First-principles data

- HfTa2NbN4 [P3m1], (11-20) surface, 4.5 Å film: mBEEF (remark: doubtful: it includes the strain energy of another functional's geometry) surface energy σ 2.30 J m⁻²
- tantalum molybdenum silicide (TaMo₄Si₃) [I4/mcm, tetragonal], (411) face: r²SCAN surface energy σ 2.49 J m⁻²
- hafnium zirconium nitride (Hf₆Zr₃N) [Cmc2₁, orthorhombic], (110) face: r²SCAN surface energy σ 1.98 J m⁻²
- B20 nickel monosilicide [P2₁3, cubic], (001) face, 8.9 Å thick layer: GGA-PBEsol surface energy σ 1.09 J m⁻²
- indium aluminum sulfide (InAlS₂) [P3m1, trigonal], (101̄3) face: r²SCAN+rVV10 (remark: may be polar) surface energy σ 0.31 J m⁻²
- YSeO₃F [P2₁/m, monoclinic], (010) face, 7.0 Å thick layer: HSE surface energy σ 0.39 J m⁻²
- MgSiO3 post-perovskite [Cmcm], (110) surface, 7.7 Å film: r²SCAN+rVV10 surface energy σ 2.10 J m⁻²
- spinel ZnGa2O4 [Fd-3m], (110) surface, ending in half a plane of O over half a plane of Ga, half a plane of O and ZnGaO2: r²SCAN surface energy σ 1.75 J m⁻²
- La8AgCu2 [C2/m], (110) surface, 14.8 Å film: GGA-PBEsol surface energy σ 0.97 J m⁻²
- yttrium monoaluminate (YAlO₃) [P6₃cm, hexagonal], (112̄0) face: r²SCAN surface energy σ 0.86 J m⁻²
- BaMo₂O₂(P₂O₇)₂ [P2₁/c, monoclinic], (001) face, top layer O (out of MoO₂), then half a layer of O, half a layer of O₂P₂, half a layer of O, MoO (out of MoO₂) and OP: r²SCAN+U surface energy σ 1.08 J m⁻²
- zirconium tin selenide (ZrSnSe₄) [P3̄m1, trigonal], (0001) face: r²SCAN+rVV10 surface energy σ 0.15 J m⁻²
- Sc2N [R-3m], (0001) surface: r²SCAN surface energy σ 1.48 J m⁻²
- yttrium palladium antimonide (YPdSb) [P6₃mc, hexagonal], (101̄3) face: r²SCAN+rVV10 surface energy σ 1.33 J m⁻²
- rock-salt lead monosulfide, (110) face: r²SCAN+rVV10 surface energy σ 0.47 J m⁻²
- Li₄Sr₂CaSi₂N₆ [C2/m, monoclinic], (110) face: r²SCAN surface energy σ 1.15 J m⁻²